crystal; space group; theory; remark; result
LaHf4Mo2; Pm, No. 6; DFT-r2SCAN; -; "conventional cell volume 1601 Å³; number of formula units Z 10"
FeTe2 (iron ditelluride); Pnma, No. 62; r2SCAN+rVV10; -; conventional cell volume (Z = 8) 515.5 Å³
CsLiPuCl4; P2_1/m, No. 11; r2SCAN+rVV10; -; "conventional cell volume 370.4 Å³; number of atoms in the cell 14"
Ba2NiPdO5; P-1, No. 2; r2SCAN+U; -; "conventional cell volume 555.5 Å³; number of atoms in the cell 36"
CsPb2F5; I4/mmm, No. 139; DFT (LDA); -; "conventional cell volume 281.3 Å³; number of atoms in the cell 16"
Cd2SnGeAs4; I-4, No. 82; TM; -; "conventional cell volume 421.7 Å³; number of atoms in the cell 16"
MgSO4 (anhydrous magnesium sulfate); I-4, No. 82; DFT-PBEsol; -; conventional cell volume (12 atoms) 206.8 Å³
Cd3Se2Te; P31m, No. 157; PET-OMAD-S (machine-learned potential); -; conventional cell volume (12 atoms) 361.1 Å³
Mg2GeS2Te; Cm, No. 8; DFT-PBEsol; -; conventional cell volume (12 atoms) 247.5 Å³
Ti3RhCo4Ir4; P2/m; DFT-PBEsol; doubtful: two programs disagree under PBEsol; "conventional cell volume (12 atoms) 153.0 Å³; volume per atom 12.75 Å³"
C7Si; P-4m2, No. 115; TM; -; "conventional cell volume (8 atoms) 53.49 Å³; volume per atom 6.686 Å³"
TiRuO4; C2/m, No. 12; DFT-PBEsol; -; conventional cell volume (Z = 4) 291.3 Å³
Sr2CaSbBrCl2; P4/mmm; PET-OMAD-S (machine-learned potential); -; "conventional cell volume (Z = 1) 234.5 Å³; volume per atom 33.51 Å³"
TiTaGeSi3; C2, No. 5; DFT-r2SCAN; -; "conventional cell volume 175.4 Å³; number of atoms in the cell 12; volume per atom 14.62 Å³"
Ac2ThV2N6; I4/mmm, No. 139; DFT-r2SCAN; -; conventional cell volume (22 atoms) 313.5 Å³
CrCo5; P4/mmm, No. 123; MACE-MPA-0 (machine-learned potential); -; "conventional cell volume (Z = 1) 64.98 Å³; volume per atom 10.83 Å³"